Computed values

Calculations on Al1 Cu1 Hf1 Ni1 [P6$_{3}$mc] with DFT (r2SCAN) yield an imaginary part of the dielectric constant due to interband transitions at 0.5 eV of 32, an imaginary part of the dielectric constant due to interband transitions at 0.75 eV of 37, an imaginary part of the dielectric constant due to interband transitions at 1 eV of 29, an imaginary part of the dielectric constant due to interband transitions at 1.25 eV of 20, an imaginary part of the dielectric constant due to interband transitions at 1.5 eV of 16 and an imaginary part of the dielectric constant due to interband transitions at 2 eV of 16.

Calculations on C2 Cd1 Mg1 N4 [R$\bar{3}$m] (superlattice with a 2 + 2 repeat) with DFT (r2SCAN) yield a mean atomic volume of 12.1 Å³ per atom.